## I2Mg3Se4Si (space group #62)
r²SCAN results
unit cell volume: 1058 Å³
number of formula units Z: 4
volume per atom: 26.45 Å³

## Mg4Te3S (space group Cm)
SCAN+rVV10 results
unit cell volume: 483.6 Å³
number of atoms in the cell: 16
volume per atom: 30.22 Å³

## CdS (space group #65)
r²SCAN results
unit cell volume: 269.8 Å³
number of formula units Z: 6

## CaFe3O12Ti4 (space group #204)
r2SCAN+U results
unit cell volume (Z = 2): 418.4 Å³

## 3C-SiC (space group F-43m)
PET-OMAD-S (machine-learned potential) results
unit cell volume (Z = 4): 82.76 Å³

## Al5Co2RhRu2 (space group #123)
r²SCAN results
unit cell volume (10 atoms): 125.1 Å³

## C3GePb8 (space group #156)
r2SCAN+rVV10 results
unit cell volume (12 atoms): 312.6 Å³
volume per atom: 26.05 Å³

## NbMoO5 (space group Amm2)
CHGNet 0.3.0 (machine-learned potential) results
unit cell volume: 198.4 Å³
number of formula units Z: 2

## Cu5Si (space group #12)
GGA-PBEsol results
unit cell volume: 137.0 Å³
number of formula units Z: 2
volume per atom: 11.42 Å³

## Ag2AlMg3Y3 (space group #189)
r²SCAN results
unit cell volume: 213.1 Å³
number of atoms in the cell: 9
volume per atom: 23.68 Å³

## Ca3N6Np2U (space group #12)
r²SCAN results
unit cell volume (24 atoms): 366.7 Å³

## MgRh3Ti2 (space group #123)
r2SCAN+rVV10 results
unit cell volume: 88.01 Å³
number of atoms in the cell: 6

## Ta2N3F (space group P21)
r²SCAN results
unit cell volume (Z = 2): 132.8 Å³

## Li2ZrF6 (space group P-31m)
SevenNet-0 (machine-learned potential) results
unit cell volume: 105.5 Å³
number of atoms in the cell: 9

## AlGaP2 (space group #115)
r²SCAN results
unit cell volume: 81.68 Å³
number of formula units Z: 1
volume per atom: 20.42 Å³

## PtSr2 (space group #166)
r2SCAN+rVV10 results
unit cell volume (hexagonal axes): 340.6 Å³
number of formula units Z: 3